{"formula": "GaInN2", "sg": "#160", "xc": "PET-OMAD-S (machine-learned potential)", "elastic stiffness c44 [GPa]": 57.41, "isotropic Poisson ratio (VRH)": 0.301, "calculated Vickers hardness (empirical relation) [GPa]": 10.25, "polycrystalline P-wave velocity [km s⁻¹]": 6.030, "aggregate shear-wave velocity V_S [km s⁻¹]": 3.215, "Debye temperature (elastic) [K]": 449.8}
{"formula": "alpha-BiB3O6", "xc": "HSE06", "static dielectric constant ε_0": 7.9, "measured": "static permittivity 13.8 (α, single crystal, 298 K, component eps33, constant stress)"}
{"formula": "Pb2Na2S3", "sg": "#199", "xc": "r2SCAN+rVV10", "density [g/cm³]": 5.48, "formation energy ΔE_cp relative to the most competing phases [meV/atom]": 18, "cohesive energy of the solid [eV atom⁻¹]": 3.44}
{"formula": "Rb3BiBr6", "sg": "P21/c", "xc": "PBE", "volume per atom [Å3/atom]": 42.5}
{"formula": "Y2Te3", "sg": "#63", "xc": "r2SCAN", "density [g/cm³]": 5.75, "formation energy ΔE_cp relative to the most competing phases [meV/atom]": 71, "cohesive energy of the solid [eV atom⁻¹]": 4.64}
{"formula": "Ca2LiH4", "sg": "#139", "xc": "r2SCAN", "net spin moment [μ_B/atom]": 0.14}
{"formula": "IrUSi", "sg": "#62", "xc": "PBE", "density [g/cm³]": 14.93, "formation energy ΔE_cp relative to the most competing phases [meV/atom]": -21, "cohesive energy of the solid [eV atom⁻¹]": 6.76, "electronic DOS g(E_F) [per eV per atom]": 1.07}
{"formula": "Bi2RuZr6", "sg": "#189", "case": "at: A", "xc": "r2SCAN, harmonic", "lowest zone-center optical phonon frequency from r2SCAN (imaginary modes shown as negative) [cm⁻¹]": 77, "highest Γ-point phonon frequency without LO-TO splitting (r2SCAN) [cm⁻¹]": 214, "ω_min at cell-doubling q-points (r2SCAN, negative if imaginary) [cm⁻¹]": -23, "largest-magnitude imaginary frequency in the r2SCAN phonon spectrum (shown as negative, 0 if none) [cm⁻¹]": -23, "r²SCAN maximum phonon frequency ω_max [cm⁻¹]": 217, "lowest phonon at A (negative if imaginary) by r2SCAN [cm⁻¹]": -23}
{"formula": "Mo2TaNb", "sg": "#65", "xc": "PBEsol", "density [g/cm³]": 11.85, "⟨d_NN⟩ [Å]": 2.743, "lattice constant a [Å]": 3.196, "unit cell dimension b [Å]": 4.577, "lattice constant c [Å]": 8.922, "⟨d⟩ from the Ta site to its 8 NNs [Å]": 2.767}
{"formula": "Pd2Se3S", "sg": "#164", "xc": "r2SCAN+rVV10", "density [g/cm³]": 6.90, "formation energy ΔE_cp relative to the most competing phases [meV/atom]": 25, "cohesive energy of the solid [eV atom⁻¹]": 3.65, "electronic DOS g(E_F) [per eV per atom]": 0.36}
{"formula": "Mg2CaSb2", "sg": "#164", "xc": "r2SCANh", "formation energy [eV atom⁻¹]": -0.93}
{"formula": "Mo2Ta", "sg": "#139", "xc": "PBEsol", "basal-plane ρλ [10⁻¹⁶ Ω m²]": 8.268, "c-axis resistivity–mean free path product [10⁻¹⁶ Ω m²]": 9.622}
{"formula": "Ti2LaNaO6", "sg": "#155", "xc": "rev-vdW-DF2", "density [g/cm³]": 5.08, "formation energy ΔE_cp relative to the most competing phases [meV/atom]": 0}
{"formula": "Ga3LiNa2I12", "sg": "#14", "xc": "r2SCAN+rVV10", "density [g/cm³]": 4.32, "formation energy ΔE_cp relative to the most competing phases [meV/atom]": 1, "cohesive energy of the solid [eV atom⁻¹]": 2.55}
{"formula": "TcSrB4", "sg": "#55", "xc": "a learned potential, quasi-harmonic to first order, on a structure that the potential relaxed and DFT didn't", "MLIP-predicted CLTE at T = 300 K, averaged over the three axes [×10⁻⁶ K⁻¹]": 6.1, "mean α_L (ML potential, 300–1000 K) [×10⁻⁶ K⁻¹]": 7.8, "Grüneisen γ (300 K, ML potential)": 1.28, "constant-volume temperature derivative of pressure at 300 K from a machine-learned force field [MPa/K]": 3.22, "lattice thermal expansion coefficient (1/a)(da/dT) at 300 K with an ML potential [×10⁻⁶ K⁻¹]": 5.9, "b-axis CTE at 300 K (ML potential) [×10⁻⁶ K⁻¹]": 6.3}
{"formula": "InHI2", "sg": "#71", "xc": "DD-RSH-CAM with spin-orbit coupling", "computed DD-RSH-CAM direct–fundamental gap difference E_g,dir − E_g [eV]": 1.10}
{"formula": "TlPdZrLi", "sg": "#216", "xc": "r2SCAN+rVV10", "formation energy [eV atom⁻¹]": -0.47}
{"formula": "PdTl2Cl4", "sg": "#123", "xc": "PBE", "formation energy [eV atom⁻¹]": -0.88}
{"formula": "SnGa3Mg5", "sg": "#38", "xc": "r2SCAN, from the optical spectrum", "free-carrier plasma energy [eV]": 4.99}
{"formula": "Mn2V4O13", "sg": "C2/m", "xc": "r2SCAN+U+rVV10", "formation energy [eV atom⁻¹]": -2.18}
{"formula": "Ag3TeS3I", "sg": "#160", "xc": "r2SCAN+rVV10", "computed band gap E_g [eV]": 1.27}
{"formula": "CeSrN2", "sg": "#166", "xc": "PBE", "density [g/cm³]": 6.12, "formation energy ΔE_cp relative to the most competing phases [meV/atom]": -163, "cohesive energy of the solid [eV atom⁻¹]": 5.30}
{"formula": "In4Tl2AuAg2", "sg": "#139", "xc": "r2SCAN", "volume per atom [Å3/atom]": 25.0}
{"formula": "Ta2Si", "sg": "#140", "case": "P = 8 GPa", "xc": "PBEsol", "volume per atom [Å3/atom]": 15.3}
{"formula": "Cu2Mn2AsPb", "sg": "#99", "xc": "r2SCAN", "net spin moment [μ_B/atom]": 1.40}
{"formula": "Sn2Cu3Au3", "sg": "#38", "case": "neutral Sn vacancy (site 2 of 2), vs. pure elements, 32 atoms/cell", "xc": "r2SCAN", "remark": "doubtful: it includes the strain energy of another functional's geometry", "formation energy E_f [eV]": 0.10}
{"formula": "CoMnGe", "sg": "#62", "xc": "r2SCAN, from the Fermi surface", "average Drude plasma frequency [eV]": 2.83}
{"formula": "YB6", "sg": "#221", "xc": "PBE", "density of states N(E) averaged over approximately E_F ± 0.2 eV [states/eV per atom]": 0.121}
{"formula": "MoTe2 doped to 10^16.5 cm⁻³ with titanium and grown at 725 °C with the anion chemical potential a fraction 1 of the way from the anion-poor to the anion-rich limit", "xc": "HSE06 defect energies with mass action", "log10 hole carrier concentration (cm-3)": 16.48}
{"formula": "TiOF2", "sg": "#152", "xc": "PBEsol", "net spin moment [μ_B/atom]": 0.00}
{"formula": "Cd2STe", "sg": "P-4m2", "xc": "PW91", "computed band gap E_g [eV]": 0.50}
{"formula": "BiRhSe", "sg": "P213", "xc": "r2SCAN+rVV10", "density [g/cm³]": 10.32, "formation energy ΔE_cp relative to the most competing phases [meV/atom]": -110, "cohesive energy of the solid [eV atom⁻¹]": 4.19, "measured": "density 10.47 g/cm³ (pyrite type, 298 K, ordered, X-ray density)"}